Ca5S4Br2 (space group P-3m1) by r²SCAN+rVV10 → exfoliation energy 12.0 meV/Å²
YH2Cl (space group R-3m) by r²SCAN+D4 → exfoliation energy 10.9 meV/Å², depth of a free layer's highest filled level below the vacuum's 5.48 eV, net moment of a free layer 0 μB per nm², theoretical excess of a free layer's least direct gap over its band gap 0.13 eV, theoretical excess of a free layer's band gap over the crystal's 0.05 eV